Calculated properties

According to DFT (PBEsol), CsKPH (P3m1) has a CBM effective mass of 0.33 m_0.
At the DFT (PBEsol) level, ordered LiMg0.5Zn0.5H3 (R3) shows a CBM effective mass of 0.38 m_0.
At the r2SCAN+rVV10 level, VMoF6 (R-3) (remark: doubtful) shows a CBM effective mass of 2.19 m_0.
According to DFT (r2SCAN), CaMgAsBr (P4/nmm) has a CBM effective mass of 0.40 m_0.
According to hybrid DFT (HSE06), BeHgZn2Te4 (R3m) has a CBM effective mass of 0.12 m_0.
According to r2SCAN+rVV10, C2H6Cl4STe (P2_1/c) has a CBM effective mass of 1.00 m_0.
At the DFT (r2SCAN) level, LiTaS3 (C2/m) shows a CBM effective mass of 1.10 m_0.
At the r2SCAN+rVV10 level, K2Cd3Br8 (C2/m) shows a CBM effective mass of 0.39 m_0.